crystal & symmetry & functional & volume of the unit cell (Z = 4) [Å³] \\
\hline
LiCoMnO4 & Imma & r²SCAN & 257.6 \\